Computed values

Task: estimate the DFT (r2SCAN) result for Pd3Au4Al4 (Immm).
Answer: ħω_p 5.20 eV, vF,rms 8.07 ×10⁵ m/s, λ × ρ0 15.4 ×10⁻¹⁶ Ω m², minimum plasma frequency 5.00 eV, maximum Drude plasma frequency 5.32 eV and resistivity × MFP along the best axis 13.9 ×10⁻¹⁶ Ω m²

Q: What does r2SCAN+U+rVV10 shifted to the HSE06 gap give for C4H14N2O10Te2V2 (P21/c)?
A: The static refractive index n(0) is 1.91, the high-frequency dielectric constant is 3.66, the RI at 589 nm is 1.96, the static electronic birefringence is 0.078, the birefringence at a wavelength of 589 nm is 0.095 and the V-number is 25.

Q: What does DFT (r2SCAN) give for Sr2Pd4SbAs3 (P-4m2)?
A: The elastic tensor component C11 is 125 GPa, the elastic tensor component C12 is 60.2 GPa, the elastic tensor component C13 is 84.5 GPa, the elastic tensor component C33 is 133 GPa, the elastic tensor component C44 is 29.8 GPa and the elastic tensor component C66 is 24.9 GPa.

Q: What does r2SCAN+U give for Ru2VO5 (Cmcm)?
A: The net magnetization is 0.00 Bohr magnetons per atom.

Task: estimate the hybrid DFT (HSE06) result for Rb2NaAl3F12 (R-3m).
Answer: calculated band gap Eg 9.13 eV

Q: What does DFT (r2SCAN) give for Y2Ni3IrGe4 (P-4m2)?
A: The d(log moment)/d(log volume) is 7.06 and the B is 139 GPa.

Q: What does r2SCAN+U give for NaCuPO4 (P21/c)?
A: The net magnetization is 0.00 Bohr magnetons per atom.

Task: estimate the r2SCAN+rVV10 with HSE06 band edges result for the F_{Se} defect in 3R-GaSe (3a position (0, 0, 0.29), optimal growth conditions for forming this defect).
Answer: charge-state +1 formation energy (EF at the VB maximum) 1.03 eV, charge-state 0 formation energy (EF at the VB maximum) 1.77 eV, charge-state -1 formation energy (EF at the VB maximum) 2.57 eV, charge-state -2 formation energy (EF at the VB maximum) 4.82 eV and charge-state -3 formation energy (EF at the VB maximum) 6.43 eV

Q: What does DFT (r2SCAN) give for TiRhPdIn (F-43m)?
A: The dNN(Rh–In) is 2.75 Å, the dNN(Ti–Pd) is 2.75 Å and the dNN(Ti–Rh) is 2.75 Å.

Task: estimate the DFT (PBEsol) result for a neutral Y interstitial in Mg3Y3CuZnGa (P3) (27-atom cell, from the pure elements).
Answer: energy of formation 3.03 eV

Q: What does r2SCAN+SOC give for GeSe (I4/m)?
A: The spin splitting ΔEVB is 0.00 meV, the spin-splitting parameter α of the valence band is 0.00 eV Å, the conduction-band spin splitting Δc is 0.00 meV and the conduction-band spin-splitting constant α is 0.00 eV Å.

Q: What does hybrid DFT (HSE06) give for RbNbO3 (P4mm)?
A: The calculated band gap Eg is 2.87 eV.

Task: estimate the DFT (r2SCAN) result for Fe2Pd2Au (C2/m).
Answer: calculated band gap Eg 0.00 eV

Task: estimate the r2SCAN+rVV10 shifted to the HSE06 gap result for RbGeH2 (C2).
Answer: RI (589 nm, ⊥ bc plane) 1.90, real part of the refractive index for E ∥ b at 589 nm 1.96 and c-axis refractive index at 589 nm 2.34

Q: What does DFT (r2SCAN) give for HoIr2Si2 (I4/mmm) (remark: 4f levels left out)?
A: The calculated band gap Eg is 0.00 eV.

Q: What does DFT (r2SCAN) give for Eu2AmTaO6 (P21/c)?
A: The volume per atom is 14.5 Å³/atom.

Q: What does DFT (r2SCAN) give for CaAg9Sn2 (R-3m)?
A: The 3d-projected local density of states at the Fermi level per eV per calcium atom is 0.36, the 4d-projected local density of states at the Fermi level per eV per silver atom is 0.043, the 5s-projected local density of states at the Fermi level per eV per tin atom is 0.062 and the 5p-projected local density of states at the Fermi level per eV per tin atom is 0.64.

Task: estimate the DFT (r2SCAN) result for LiMgHf2Rh4 (R-3m).
Answer: volume per atom 15.4 Å³/atom

Task: estimate the r2SCAN+SOC result for monoclinic NiP2 (remark: The undoped crystal's own electrons and holes change the coefficient by 10 μV/K or more up to 10¹⁹ per cm³ at 600 K and up to 10²⁰ at 900 K, and the second set's often at heavier doping and lower temperature too. Those values, of which some even have their sign reversed, hang on the gap, and on giving electrons and holes the same relaxation time. r2SCAN usually makes a gap too narrow).
Answer: undoped conductivity σ divided by scattering time τ at 300 K 0.00072 ×10¹⁸ per Ω m s, undoped conductivity σ divided by scattering time τ at 600 K 0.21 ×10¹⁸ per Ω m s and undoped conductivity σ divided by scattering time τ at 900 K 1.7 ×10¹⁸ per Ω m s

Task: estimate the DFT (r2SCAN) result for AuZn2 (Pnma).
Answer: resistivity–mean free path product along the worst axis 12.6 ×10⁻¹⁶ Ω m²

Q: What does hybrid DFT (HSE06) give for GeIn2Te4 (I-4)?
A: The length of lattice vector a is 6.510 Å, the unit cell dimension c is 12.41 Å, the theoretical density is 5.131 g/cm^3 and the mean nearest-neighbour distance is 2.829 Å.

Q: What does r2SCAN+rVV10 give for Ba2SbSe3 (Immm)?
A: The reflectance (λ = 450 nm) is 26 %, the reflectance (λ = 550 nm) is 19 %, the reflectance (λ = 633 nm) is 30 % and the reflectance (λ = 650 nm) is 31 %.

Q: What does DFT (r2SCAN) give for Ce2Pt2Pb (P4/mbm)?
A: The Pb 6s orbital occupancy per atom is 1.6, the centroid of the occupied Pb 6s PDOS (EF = 0) is -8.79 eV, the Pb 6p orbital occupancy per atom is 2.6 and the centroid of the occupied Pb 6p PDOS (EF = 0) is -2.39 eV.

Q: What does r2SCAN+rVV10 with HSE06 band edges give for a MgBe2N2(10-11) [P-3m1]/CdS(100) [F-43m] junction?
A: The barrier height for holes going from the film to the substrate is 0.583 eV and the barrier height for electrons going from the substrate to the film is 3.90 eV.

Task: estimate the r2SCAN+rVV10 with HSE06 band edges result for a GaP(110) [F-43m]/SrBi2O4(100) [C2/m] junction.
Answer: barrier height for holes going from the film to the substrate 1.11 eV and barrier height for electrons going from the substrate to the film -0.21 eV

Q: What does DFT (LDA) give for TiSTe (P-3m1)?
A: The volume per atom is 20.6 Å³/atom.

Task: estimate the r2SCAN+rVV10 result for Cs2TiSb2 (Ibam).
Answer: volume per atom 43.7 Å³/atom

Task: estimate the DFT (r2SCAN) result for CaAu2Ge2 (I4/mmm).
Answer: mean imaginary dielectric constant ε₂ due to interband transitions at wavelengths of 800 to 2500 nm 14

Task: estimate the hybrid DFT (HSE06) result for LiCa2RuO6 (I4/m) (remark: doubtful: the cell's symmetry or starting geometry may have kept it from a lower structure).
Answer: near-Fermi-level density of states (DOS, window half-width ≈ 0.2 eV) 0.227 states/eV per atom and spin polarization around the Fermi energy 100 %

Q: What does r2SCAN+rVV10 shifted to the HSE06 gap give for Tl3PmDy2S6 (C2/m)?
A: The refractive index na at 589 nm is 2.75, the real part of the refractive index for E ∥ b at 589 nm is 2.75 and the refractive index n for 589 nm light polarised normal to (001) is 2.83.

Q: What does DFT (r2SCAN) give for Li2PaF6 (P-31m)?
A: The energy above the convex hull is 0.0 meV/atom, the atomization energy per atom is 5.37 eV per atom, the theoretical density is 5.45 g/cm^3 and the ΔEf with SOC is -3.723 eV per atom.

Q: What does DFT (r2SCAN) give for Sr2Zn2Si3 (Cmcm)?
A: The mean Bader charge on strontium atoms is 1.31 e, the mean Bader charge on zinc atoms is 0.03 e and the mean Bader charge on silicon atoms is -0.89 e.